Task: estimate the HSE06 result for HgNa2Se2 (space group I4/mmm).
Answer: unit cell volume (Z = 2) 300.3 Å³

Q: What does PBEsol give for Al3NAs2 (space group Imm2)?
A: The unit cell volume (12 atoms) is 213.1 Å³.